Calculations on MoCo (space group P4/mmm, tetragonal) with optB88-vdW yield a cell volume V of 25.79 Å³ and a number of atoms in the cell of 2.
With r²SCAN, we obtain for Cs3YBr6 (space group Fm-3m, cubic) a cell volume V (40 atoms) of 1869 Å³.